Computed values

DFT-r2SCAN gives the (010) surface of Li3Sr2NbN4 (Pnnm) (ending in half a plane of N over half a plane of Sr, half a plane of N and Li2Nb) a perpendicular relaxation of the outermost nitrogen atoms away from the slab's central plane of -0.38 angstrom.

DFT-r2SCAN predicts that a (1 1 1)-oriented Cu2SrO3 surface (No. 65) (O-terminated, with Cu beneath) has a perpendicular relaxation of the outermost oxygen atoms away from the slab's central plane of -0.25 angstrom.

DFT-r2SCAN gives a (1 0 1)-oriented Fe5B3 surface (No. 140) (terminated by half a layer of B, with Fe, B and Fe beneath) a perpendicular relaxation of the outermost boron atoms away from the slab's central plane of -0.38 angstrom.

DFT-r2SCAN gives a (0 0 1)-oriented CrAg6SiO8 surface (No. 141) (terminated by half a layer of Ag, with 4 O beneath) a perpendicular relaxation of the outermost silver atoms away from the slab's central plane of -0.47 angstrom.

r2SCAN+U predicts that a (10-10)-oriented MnK2F6 surface (No. 186) (terminated by half a layer of K, with F beneath) has a perpendicular relaxation of the outermost potassium atoms away from the slab's central plane of -0.33 angstrom.

DFT-r2SCAN predicts that a (0 0 1)-oriented ε-Ti2N surface (terminated by half a layer of Ti2N, with Ti2N beneath) has a perpendicular relaxation of the outermost titanium atoms away from the slab's central plane of -0.15 angstrom and a perpendicular relaxation of the outermost nitrogen atoms away from the slab's central plane of -0.07 angstrom.

DFT-r2SCAN predicts that a (1 0 0)-oriented IrVGe surface (No. 216) (terminated by half a layer of Ir, with VGe beneath) has a perpendicular relaxation of the outermost iridium atoms away from the slab's central plane of -0.30 angstrom.

DFT-r2SCAN predicts that the (001) surface of Be2Sn2AsP3 (C2) (ending in half a plane of As over Sn) has a perpendicular relaxation of the outermost arsenic atoms away from the slab's central plane of -0.07 angstrom.

r2SCAN+rVV10 predicts that a (0 0 1)-oriented Ba2SiTe2Se2 surface (No. 11) (Ba-terminated, with Te beneath) has a perpendicular relaxation of the outermost barium atoms away from the slab's central plane of -0.40 angstrom.

r2SCAN+rVV10 gives a (2 0 -1)-oriented RuAg2O2F4 surface (No. 12) (terminated by 2 F, with Ag beneath) a perpendicular relaxation of the outermost fluorine atoms away from the slab's central plane of 0.01 angstrom.

DFT-r2SCAN gives the (101) surface of CaRhIn4 (Pmma) (ending in half a plane of In over Ca) a perpendicular relaxation of the outermost indium atoms away from the slab's central plane of -0.03 angstrom.

DFT-r2SCAN predicts that the (110) surface of SnGe (F-43m) (ending in SnGe over SnGe) has a perpendicular relaxation of the outermost tin atoms away from the slab's central plane of -0.48 angstrom and a perpendicular relaxation of the outermost germanium atoms away from the slab's central plane of 0.35 angstrom.

DFT-r2SCAN predicts that the (001) surface of beta-FeB (Pnma) (ending in FeB over FeB) has a perpendicular relaxation of the outermost iron atoms away from the slab's central plane of -0.07 angstrom and a perpendicular relaxation of the outermost boron atoms away from the slab's central plane of -0.14 angstrom.

DFT-r2SCAN predicts that a (1 0 -1)-oriented Sr5BaO6 surface (No. 12) (Sr5BaO6-terminated, with Sr5BaO6 beneath) has a perpendicular relaxation of the outermost oxygen atoms away from the slab's central plane of -0.10 angstrom, a perpendicular relaxation of the outermost barium atoms away from the slab's central plane of 0.15 angstrom and a perpendicular relaxation of the outermost strontium atoms away from the slab's central plane of -0.06 angstrom.

DFT-r2SCAN gives a (1 0 1)-oriented antiferrodistortive TiSrO3 surface (terminated by half a layer of SrO3, with Ti, SrO3 and Ti beneath) a perpendicular relaxation of the outermost strontium atoms away from the slab's central plane of 0.07 angstrom.

DFT-r2SCAN gives the (100) surface of B2 TiPt (Pm-3m) (ending in half a plane of Pt over Ti) a perpendicular relaxation of the outermost platinum atoms away from the slab's central plane of -0.15 angstrom.

DFT-r2SCAN predicts that the (10-10) surface of LaPdSn (P-62m) (ending in half a plane of LaPdSn over Sn) has a perpendicular relaxation of the outermost palladium atoms away from the slab's central plane of -0.42 angstrom, a perpendicular relaxation of the outermost lanthanum atoms away from the slab's central plane of -0.16 angstrom and a perpendicular relaxation of the outermost tin atoms away from the slab's central plane of 0.06 angstrom.

DFT-r2SCAN gives a (1 0 0)-oriented MoY2O6 surface (No. 136) (O-terminated, with 2 O beneath) a perpendicular relaxation of the outermost oxygen atoms away from the slab's central plane of 0.03 angstrom.

DFT-r2SCAN gives a (1 0 3)-oriented Fe2YbGe2 surface (No. 139) (Fe-terminated, with Ge beneath) a perpendicular relaxation of the outermost iron atoms away from the slab's central plane of -0.47 angstrom.

DFT-r2SCAN predicts that the (0001) surface of HoCuSi (P63/mmc) (ending in half a plane of Ho over CuSi) has a perpendicular relaxation of the outermost holmium atoms away from the slab's central plane of -0.31 angstrom.

DFT-r2SCAN predicts that the (0001) surface of Mn3C2 (R-3c) (ending in C over 3 Mn) has a perpendicular relaxation of the outermost carbon atoms away from the slab's central plane of -0.11 angstrom.

DFT-r2SCAN predicts that a (0 0 1)-oriented GaIrSr surface (No. 129) (Sr-terminated, with Ga beneath) has a perpendicular relaxation of the outermost strontium atoms away from the slab's central plane of 0.00 angstrom.

DFT-r2SCAN gives a (0 1 1)-oriented Gd3BO3S3 surface (No. 2) (S-terminated, with O beneath) a perpendicular relaxation of the outermost sulfur atoms away from the slab's central plane of -0.07 angstrom.

DFT-r2SCAN gives a (0 0 1)-oriented Cu2BiAgF8 surface (No. 97) (terminated by half a layer of Cu, with 4 F beneath) a perpendicular relaxation of the outermost copper atoms away from the slab's central plane of -0.99 angstrom.

r2SCAN+rVV10 gives a (1 0 0)-oriented ordered Mg0.5Cd0.5Te surface (No. 31) (MgCdTe2-terminated, with MgCdTe2 beneath) a perpendicular relaxation of the outermost magnesium atoms away from the slab's central plane of -0.55 angstrom, a perpendicular relaxation of the outermost cadmium atoms away from the slab's central plane of -0.55 angstrom and a perpendicular relaxation of the outermost tellurium atoms away from the slab's central plane of 0.21 angstrom.

DFT-r2SCAN gives a (1 1 1)-oriented B2 MnV surface (terminated by half a layer of Mn, with V beneath) a perpendicular relaxation of the outermost manganese atoms away from the slab's central plane of -0.09 angstrom.

DFT-r2SCAN gives a (1 0 1)-oriented IrYSi surface (No. 62) (Y2Si-terminated, with Ir beneath) a perpendicular relaxation of the outermost silicon atoms away from the slab's central plane of -0.13 angstrom and a perpendicular relaxation of the outermost yttrium atoms away from the slab's central plane of 0.01 angstrom.

DFT-r2SCAN gives a (0 0 1)-oriented NbSr2O3N surface (No. 63) (terminated by half a layer of ON, with Sr2NbO2 beneath) a perpendicular relaxation of the outermost nitrogen atoms away from the slab's central plane of -0.25 angstrom and a perpendicular relaxation of the outermost oxygen atoms away from the slab's central plane of -0.38 angstrom.

DFT-r2SCAN gives the (110) surface of Mo3P (I-42m) (ending in Mo over 2 Mo) a perpendicular relaxation of the outermost molybdenum atoms away from the slab's central plane of -0.38 angstrom.

DFT-r2SCAN predicts that a (01-12)-oriented BaGa2O7B2 surface (No. 155) (terminated by O (out of OB), with B (out of OB) and O beneath) has a perpendicular relaxation of the outermost oxygen atoms away from the slab's central plane of 0.09 angstrom.

DFT-r2SCAN predicts that a (1 0 1)-oriented Mn2BaGe2 surface (No. 139) (Ge-terminated, with Mn beneath) has a perpendicular relaxation of the outermost germanium atoms away from the slab's central plane of -0.12 angstrom.

DFT-r2SCAN gives a (1 0 1)-oriented InMg2AgS4 surface (No. 121) (terminated by half a layer of Ag, with S beneath) a perpendicular relaxation of the outermost silver atoms away from the slab's central plane of -0.92 angstrom.